First-principles data

## monoclinic Al3Ga2Zr [C2/c]
DFT-r2SCAN results
volume of the unit cell (24 atoms): 406.3 Å³
volume per atom: 16.93 Å³

## cubic SnCdCs2Br6 [Fm-3m]
DFT-r2SCAN results
cell volume (40 atoms): 1472 Å³

## triclinic Cd6PbZn3S2Te8 [P1]
MACE-MPA-0 (machine-learned potential) results
cell volume (Z = 1): 661.2 Å³

## monoclinic CdBi2S4 [C2/m]
vdW-DF2 results
volume of the conventional unit cell (Z = 4): 779.5 Å³